Computed values

## ordered Ga<sub>0.5</sub>Al<sub>0.5</sub>P<sub>0.75</sub>Sb<sub>0.25</sub> in P3m1, no. 156, Ge replacing Al (next to 3 P and 1 Sb), 25% Ge doping
r2SCAN+D3(BJ) results
calculated HOMO-LUMO gap: 0.000 eV

## monoclinic silver(I) carbonate, Ru replacing Ag, 1 out of 12
HSE06 hybrid DFT results
calculated HOMO-LUMO gap: 1.200 eV
M<sub>tot</sub> per cell: 3 μ_B

## 8H-carborundum, Pd replacing Si (site 1 of 4), 12.5% Pd doping
HSE06 hybrid DFT results
calculated HOMO-LUMO gap: 0.000 eV

## layered hexagonal MgMoN<sub>2</sub>, Sc replacing Mg, 25% Sc doping
HSE06 hybrid DFT results
calculated HOMO-LUMO gap: 0.000 eV

## Mn3 Rb2 S4 in Ibam, no. 72, neutral O at an interstitial site, 36-atom supercell
PBEsol0 results
remark: not the ground state
calculated HOMO-LUMO gap: 2.243 eV
M<sub>tot</sub> per cell: 60 μ_B
maximum local spin moment: 4.480 μ_B

## ZrMoO5 in C2/c, H substituting for O (site 2 of 3), 1 in 20
DD-r2SCANH results
calculated HOMO-LUMO gap: 3.262 eV
M<sub>tot</sub> per cell: 1 μ_B

## beta-Mn<sub>3</sub>Al<sub>9</sub>Si, Ag replacing Mn, 1 out of 6
MS0 results
remark: doubtful: the moment doesn't fit the electron count, so bands are partly filled on this k-mesh
calculated HOMO-LUMO gap: 0.000 eV

## ordered Ga<sub>0.875</sub>Al<sub>0.125</sub>P in R3m, no. 160, Zn replacing Ga (site 1 of 7), 1 out of 21
DFT (PBEsol) results
calculated HOMO-LUMO gap: 0.000 eV

## Al1 Bi1 O6 Sr2 in P2<sub>1</sub>/c, no. 14, neutral vacancy on the Bi sublattice, 40-atom supercell
HSE06 hybrid DFT results
calculated HOMO-LUMO gap: 0.489 eV
maximum local spin moment: 0.732 μ_B

## Al5P4Sb in Cm, Zn substituting for Al (site 5 of 5), 1 in 25
DFT (PBEsol) results
calculated HOMO-LUMO gap: 0.000 eV

## wurtzstannite copper zinc silicon selenide, Fe replacing Cu, 1 out of 8
HSE06 hybrid DFT results
calculated HOMO-LUMO gap: 0.922 eV
M<sub>tot</sub> per cell: 3 μ_B
maximum local spin moment: 2.811 μ_B

## Ge8 Ru1 Si7 in P-4m2, no. 115, dopants on mutually distant sites
DFT-LDA results
calculated HOMO-LUMO gap: 0.000 eV